Simulation summary

We ran r2SCAN on SnHgCu2Se2S2 (space group Fmm2) and found that its Fermi-level density of states g(EF) in the presence of SOC is 0.013 per eV per atom.